Computed values

Li₂CaGeO₄ (lithium calcium germanate) (I4̄2m, no. 121) was studied in HSE06, where its theoretical direct gap E_g^dir equals 6.29 eV. FeK₃O₅ (I4/mcm, no. 140) was studied in r2SCAN+U, where its theoretical direct gap E_g^dir equals 1.05 eV. Mn₄CsAsSe₃ (Amm2, no. 38) was studied in HSE06, where its theoretical direct gap E_g^dir equals 2.51 eV and its density equals 3.82 g/cm³. Within r2SCANh, LiAlO2 (I41/amd) is found to have a theoretical direct gap E_g^dir of 8.43 eV, a density of 3.56 g/cm³ and an energy above the lowest-energy combination of other phases of 31 meV atom⁻¹. In experiments on it, the density is 3.51 g/cm³ (δ). Within HSE06, KNi2S3 (R-3m) is found to have a theoretical direct gap E_g^dir of 1.49 eV. Within HSE06, ZnMg₃O₄ (Pmn2₁, no. 31) is found to have a theoretical direct gap E_g^dir of 4.52 eV. Within HSE06, AlGaBr₄ (I4₁/a, no. 88) is found to have a theoretical direct gap E_g^dir of 4.54 eV. NiFeO₄H₂ (P1, no. 1) was studied in r2SCAN+rVV10, where its theoretical direct gap E_g^dir equals 0.90 eV.